DFT results

When holes in C6H10CdCl4N2 (P21/c) is calculated with r2SCAN with spin–orbit coupling, the highest power factor over relaxation time (300 K) is 7.0 ×10¹⁰ W/(m K² s), the highest power factor over relaxation time (600 K) is 14 ×10¹⁰ W/(m K² s) and the highest power factor over relaxation time (900 K) is 17 ×10¹⁰ W/(m K² s).

We ran HSE06 with spin–orbit coupling on electrons in Mg3WO6 (P21/c) and found that its highest power factor over relaxation time (300 K) is 11 ×10¹⁰ W/(m K² s), its highest power factor over relaxation time (600 K) is 18 ×10¹⁰ W/(m K² s) and its highest power factor over relaxation time (900 K) is 19 ×10¹⁰ W/(m K² s).

We ran HSE06 with spin–orbit coupling on electron transport in RbBO$_{2}$ (rubidium metaborate) (R-3c) and found that its highest power factor over relaxation time (300 K) is 3.1 ×10¹⁰ W/(m K² s), its highest power factor over relaxation time (600 K) is 8.6 ×10¹⁰ W/(m K² s) and its highest power factor over relaxation time (900 K) is 15 ×10¹⁰ W/(m K² s).

When electrons in ScWN3 (R3c) is calculated with HSE06 with spin–orbit coupling, the highest power factor over relaxation time (300 K) is 11 ×10¹⁰ W/(m K² s), the highest power factor over relaxation time (600 K) is 35 ×10¹⁰ W/(m K² s) and the highest power factor over relaxation time (900 K) is 65 ×10¹⁰ W/(m K² s).

We ran HSE06 with spin–orbit coupling on holes in HgCdTe2 (Pmn21) and found that its highest power factor over relaxation time (300 K) is 4.3 ×10¹⁰ W/(m K² s), its highest power factor over relaxation time (600 K) is 13 ×10¹⁰ W/(m K² s) and its highest power factor over relaxation time (900 K) is 23 ×10¹⁰ W/(m K² s).

We ran r2SCAN with spin–orbit coupling on hole transport in Au1 Bi1 O1 S1 (C2/m) (remark: The undoped crystal's own electrons and holes change the coefficient by 10 μV/K or more up to 10²⁰ per cm³ at 300 K, up to 10²⁰ at 600 K and up to 10²⁰ at 900 K, and the second set's often at heavier doping and lower temperature too. Those values hang on the overlap, and on giving electrons and holes the same relaxation time. r2SCAN can close a real gap. HSE06 gives these bands a gap of 0.03 eV) and found that its highest power factor over relaxation time (300 K) is 4.9 ×10¹⁰ W/(m K² s), its highest power factor over relaxation time (600 K) is 14 ×10¹⁰ W/(m K² s) and its highest power factor over relaxation time (900 K) is 26 ×10¹⁰ W/(m K² s).

When electrons in Sr2FeH6 (Fm-3m) is calculated with r2SCAN with spin–orbit coupling, the highest power factor over relaxation time (300 K) is 15 ×10¹⁰ W/(m K² s), the highest power factor over relaxation time (600 K) is 41 ×10¹⁰ W/(m K² s) and the highest power factor over relaxation time (900 K) is 62 ×10¹⁰ W/(m K² s).

We ran HSE06 with spin–orbit coupling on hole transport in Ge3 O8 Sr2 (C2/m) and found that its highest power factor over relaxation time (300 K) is 19 ×10¹⁰ W/(m K² s), its highest power factor over relaxation time (600 K) is 23 ×10¹⁰ W/(m K² s) and its highest power factor over relaxation time (900 K) is 24 ×10¹⁰ W/(m K² s).